Calculated properties

Pt3Co/Ir(111) under +2% strain by RPBE with the computational hydrogen electrode => ORR overpotential 0.891 V, η(HER) 0.09 V